Simulation summary

Within r2SCAN+rVV10 shifted to the HSE06 gap, C15H14N4O (P-1) is found to have a refractive index at long wavelengths of 1.77, an electronic permittivity of 3.15, a refractive index at 589 nm of 1.82, a birefringence at long wavelengths of 0.234, a birefringence at 589 nm of 0.262 and a Abbe number of 25.

Within r2SCAN+rVV10 shifted to the HSE06 gap, C16H12BF4FeNO2 (No. 2) is found to have a refractive index at long wavelengths of 1.79, an electronic permittivity of 3.19, a refractive index at 589 nm of 1.84, a birefringence at long wavelengths of 0.147, a birefringence at 589 nm of 0.157 and a Abbe number of 20.

Within r2SCAN+U+rVV10 shifted to the HSE06 gap, Tl2HgVCl6 (No. 87) is found to have a refractive index at long wavelengths of 2.08, an electronic permittivity of 4.33, a refractive index at 589 nm of 2.31, a birefringence at long wavelengths of 0.083, a birefringence at 589 nm of 0.331 and an onset of direct absorption at 1 per μm of 2.08 eV.

Rb3TaPo2S2 (No. 42) was studied in r2SCAN+rVV10 shifted to the HSE06 gap, where its refractive index at long wavelengths equals 2.19, its electronic permittivity equals 4.82, its refractive index at 589 nm equals 2.48, its birefringence at long wavelengths equals 0.190, its birefringence at 589 nm equals 0.512 and its onset of direct absorption at 1 per μm equals 2.22 eV.